DFT results

Q: What does r²SCAN give for a (10-11)-oriented surface of Zr2InN (space group R-3m) (terminated by a half layer of N, with Zr beneath)?
A: The work function is 4.1 eV.

Q: What does r²SCAN give for CuRh2O4 (space group I4_1/amd)?
A: The interband ε2 (0.5 eV) is 20, the interband ε2 (0.75 eV) is 6.8, the interband ε2 (1 eV) is 5.7, the interband ε2 (1.25 eV) is 3.9, the interband ε2 (1.5 eV) is 2.0 and the interband ε2 (2 eV) is 5.9.